| Formula | Space group | Theory | Remark | Result |
|---|---|---|---|---|
| CoLa₆Ge₂S₁₄ | P3 | r2SCAN | - | K/G 2.00; longitudinal wave velocity 4.82 km/s; sound velocity v_T (shear mode) 2.64 km/s; average speed of sound 2.94 km/s; Debye temperature (Θ_D) 305 K; minimum phonon thermal conductivity 0.68 W/(m K) |
| Nb₄AlC₃(0001) on BiGaO₃(001) | - | r²SCAN+rVV10 | this method failed a lab check: work of separation | separation work 2.26 J m⁻² |